Computed values

r2SCAN run on PtAs in P-3m1 finished: volume of the unit cell = 77.56 Å³, number of formula units Z = 2
PBEsol run on SrTiNb2O8 in C2/m, monoclinic finished: cell volume = 373.5 Å³, number of formula units Z = 2
PBEsol run on Li2BaP2 in Fmmm, orthorhombic finished: conventional cell volume = 390.8 Å³, number of formula units Z = 4
r2SCAN run on ZrPd7As2 in I4/mmm finished: unit-cell volume (20 atoms) = 330.0 Å³
vdW-DF2 run on L12 PtCu3 finished: unit cell volume (Z = 1) = 57.23 Å³
PBEsol run on KZn2BS3Cl2 in R32, rhombohedral finished: unit cell volume (hexagonal axes) = 640.6 Å³, number of formula units Z = 3
r2SCAN run on Nb3MnB7 in Cmcm, orthorhombic finished: unit-cell volume = 401.7 Å³, number of formula units Z = 4
PBEsol run on D022 NbPd3 in I4/mmm finished: unit cell volume = 119.8 Å³, number of formula units Z = 2, volume per atom = 14.97 Å³